Formula; Symmetry; Theory; Result
CsZr6CI14; Cmce, #64; r2SCAN+rVV10 shifted to the HSE06 gap; "refractive index at long wavelengths 2.88; electronic permittivity 8.29; refractive index at 589 nm 2.56"
C18H13FO2; P21, #4; r2SCAN+rVV10 shifted to the HSE06 gap; "refractive index at long wavelengths 1.85; electronic permittivity 3.41; refractive index at 589 nm 1.93; birefringence at long wavelengths 0.398; birefringence at 589 nm 0.459; Abbe number 13"
SrCuScTe3; P21/m, #11; r2SCAN+rVV10 shifted to the HSE06 gap; "refractive index at long wavelengths 2.96; electronic permittivity 8.73; refractive index at 589 nm 3.75; birefringence at long wavelengths 0.224; birefringence at 589 nm 0.981; onset of direct absorption at 1 per μm 1.40 eV"
KCoI3; P63/mmc, #194; r2SCAN+U+rVV10 shifted to the HSE06 gap; "refractive index at long wavelengths 2.04; electronic permittivity 4.16; refractive index at 589 nm 2.14; birefringence at long wavelengths 0.019; birefringence at 589 nm 0.020; Abbe number 12"